Calculated properties

| crystal | symmetry | functional | result |
|---|---|---|---|
| BaSrH4 (barium strontium hydride) | No. 123 | TPSS | volume of the unit cell (6 atoms) 113.0 Å³ |
| ZnWN2 | R3m | r2SCAN | volume of the unit cell (hexagonal axes) 126.8 Å³; number of atoms in the cell 12; volume per atom 10.57 Å³ |
| NaEu2O3 (sodium europium oxide) | No. 71 | r2SCAN | volume of the unit cell (12 atoms) 182.0 Å³ |
| Si5GeN8 | No. 6 | PET-OMat-S (machine-learned potential) | volume of the unit cell (14 atoms) 153.3 Å³; volume per atom 10.95 Å³ |
| RbCaCdF6 (rubidium calcium cadmium fluoride) | No. 74 | r2SCAN | volume of the unit cell (Z = 4) 607.0 Å³; volume per atom 16.86 Å³ |
| Li2PdF (lithium palladium fluoride) | No. 166 | r2SCAN | volume of the unit cell (hexagonal axes) 132.0 Å³; number of atoms in the cell 12 |
| Cu2CdSiSTe2Se | Cm | HSE06 | volume of the unit cell 392.3 Å³; number of formula units Z 2; volume per atom 24.52 Å³ |
| Sn2TeSe | Pmc21 | r2SCAN+rVV10 | volume of the unit cell 239.0 Å³; number of atoms in the cell 8 |